Simulation summary

orthorhombic lanthanum orthotantalate; AMSET without the carriers' screening of phonons (r2SCAN's bands fitted to HSE06's, with spin-orbit coupling); AMSET-calculated hole mobility μ<sub>h</sub> at 600 K 1 cm² V⁻¹ s⁻¹; maximum p-type power factor at 600 K from AMSET 3.1 μW/(cm K²); AMSET thermopower at 600 K for 10¹⁹ cm⁻³ hole doping 562 μV/K; figure of merit zT at 600 K and optimal hole doping, using an assumed value of κ<sub>l</sub> 0.17; AMSET-calculated p-type mobility at 600 K along the axis with the second-highest mobility 0.0 cm² V⁻¹ s⁻¹; 1/τ<sub>POP</sub> (holes, pure crystal, 600 K) 488.5 per ps